DFT results

[HSE06 hybrid DFT] Co2N (No. 58), +2.4% biaxial strain parallel to (001) (remark: without LO-TO splitting): highest zone-center phonon frequency = 621 cm⁻¹
[r²SCAN+rVV10 with HSE06 band edges] Pm-3m YB6(110) on F-43m BAs(110) (remark: this method failed a lab check: a barrier's change between two metals on one substrate): electron barrier = 1.23 eV, hole barrier = 0.52 eV
[r²SCAN+U] CuMgCoO4 (Imma), at 600 K: cubic forces at classical thermal displacements percent of harmonic = 22, four phonon percent of heat carrying phonons scattering = 5, tunnelling percent of conductivity = 3
[r2SCAN meta-GGA] Cs3Rb2UO6 (C2/m): plasma frequency = 0.25 eV, rms Fermi velocity = 0.62 ×10⁵ m/s, resistivity times mean free path = 527 ×10⁻¹⁶ Ω m², lowest plasma frequency = 0.20 eV, highest plasma frequency = 0.30 eV, resistivity times mean free path along best axis = 394 ×10⁻¹⁶ Ω m²
[r2SCAN meta-GGA] ZrNiAl2 (Cmcm): nearest neighbours (Ni–Al) = 2.41 Å, nearest neighbours (Zr–Ni) = 2.63 Å
[HSE06 hybrid DFT] MgIr4Si6 (I-42m): computed band gap = 0.0 eV
[r²SCAN+rVV10] Ba2SrB2S6 (C2/m), at 300 K: lattice thermal conductivity within one 100 nm grain (a) = 1.1 W/(m K), lattice thermal conductivity within one 100 nm grain (b) = 0.77 W/(m K), lattice thermal conductivity within one 100 nm grain (c) = 0.80 W/(m K)
[r2SCAN meta-GGA] baddeleyite-type NbON: static dielectric constant = 30
[r²SCAN+U+rVV10] Ba2NiWO6(111) surface (No. 225): surface ionization energy = 4.6 eV
[r²SCAN with HSE06 band edges] Ca3Al2N4 (C2/c), Mg on Al's site (remark: further charges may be stable): emission width at 300 K (electron capture at charge 0) = 0.50 eV
[r2SCAN meta-GGA] W2Ga5 (P4/mbm), (110) surface, ending in WGa2 over 2 Ga: surface energy = 1.5 J/m²
[r²SCAN+rVV10] CsRb2VTe4 (Pnma): volume = 41 Å³ per atom
[MACE-MPA-0 (machine-learned potential)] Mg5ZnSSe2Te3 (Pm): volume = 29 Å³ per atom
[r2SCAN meta-GGA] CaBiAsO6 (No. 149), +1% biaxial strain in (11-20), no Poisson relaxation: mean distance to the nearest neighbour = 1.945 Å, shortest distance from Ca to its first shell of neighbours = 2.416 Å, longest distance from Ca to its first shell of neighbours = 2.434 Å
[HSE06+SOC] CuIn3P2S2 (No. 115), electron transport: highest power factor over relaxation time (300 K) = 1.3 ×10¹⁰ W/(m K² s), highest power factor over relaxation time (600 K) = 3.6 ×10¹⁰ W/(m K² s), highest power factor over relaxation time (900 K) = 6.5 ×10¹⁰ W/(m K² s)
[r²SCAN+rVV10] Sr2ZnP2 (No. 36): elastic constant (C11) = 119 GPa, elastic constant (C12) = 36.2 GPa, elastic constant (C13) = 31.4 GPa, elastic constant (C22) = 65.1 GPa, elastic constant (C23) = 42.1 GPa, elastic constant (C33) = 73.8 GPa